First-principles data

Q: What does r2SCAN give for MnFe4Hg [Cmcm]?
A: The volume of the unit cell is 678.2 Å³ and the number of formula units Z is 8.